Computed values

## AuSiF6 (P-1)
r2SCAN and HSE06 results
ε∞: 2.37
ionic permittivity: 3.18
optical refractive index: 1.54
n_max − n_min: 0.151
reflectivity below the band gap: 0.045
αel: 7.56 Å³ per formula unit